| Crystal | Space group | Functional | Unit cell volume (Z = 1) [Å³] |
|---|---|---|---|
| Ag9InSb2 | #187 | optB88-vdW | 243.4 |